Simulation summary

AgCd2GaS4 in Pmn21
functional: r²SCAN
hole Fröhlich polaron binding energy: 47 meV
large-polaron binding energy for electrons: 18 meV